PBEsol run on NbO4Zr (P-4m2) finished: conventional cell volume = 64.07 Å³, number of atoms in the cell = 6
PET-OMat-S (machine-learned potential) run on K2SbTe4Y (P2/m) finished: conventional cell volume = 291.7 Å³, number of atoms in the cell = 8, volume per atom = 36.47 Å³
optB88-vdW run on LaNaOS (P4/nmm) finished: conventional cell volume (8 atoms) = 159.9 Å³, volume per atom = 19.98 Å³
r2SCAN run on CdPt5 (Cmmm) finished: conventional cell volume (12 atoms) = 190.2 Å³
r2SCAN+rVV10 run on NdTh (R-3m) finished: conventional cell volume (hexagonal axes, Z = 6) = 397.9 Å³
LDA run on AsIn5N4 (R3m) finished: conventional cell volume (hexagonal axes, Z = 3) = 513.0 Å³, volume per atom = 17.10 Å³
PET-OMat-S (machine-learned potential) run on AgF6TiTl2 (Fm-3m) finished: conventional cell volume (Z = 4) = 708.4 Å³, volume per atom = 17.71 Å³
MS1 run on SnCdSeTe (P4mm) finished: conventional cell volume = 111.7 Å³, number of atoms in the cell = 4
vdW-DF3-opt1 run on ZrTe2Cl2 (C2/m) finished: conventional cell volume (20 atoms) = 542.1 Å³
r2SCAN run on ZrTa3C4 (R-3m) finished: conventional cell volume (hexagonal axes) = 276.7 Å³, number of formula units Z = 3
PET-OMat-S (machine-learned potential) run on Al3GaN5Sc (Imm2) finished: conventional cell volume = 232.4 Å³, number of formula units Z = 2, volume per atom = 11.62 Å³
r2SCAN+D3(BJ) run on HfSe4Te2Ti2 (C2/c) finished: conventional cell volume = 899.5 Å³, number of formula units Z = 4
MACE-MPA-0 (machine-learned potential) run on ordered In0.6Ga0.4N (I-4m2) finished: conventional cell volume (20 atoms) = 284.5 Å³
r2SCAN run on Nb6CP2 (P21/c) finished: conventional cell volume = 276.8 Å³, number of atoms in the cell = 18, volume per atom = 15.38 Å³
PET-MAD-S 1.6 (machine-learned potential) run on R8 Ge (R-3) finished: conventional cell volume (hexagonal axes, 24 atoms) = 502.5 Å³
HSE06 run on LaTcO2N (Pna21) finished: conventional cell volume (Z = 4) = 249.8 Å³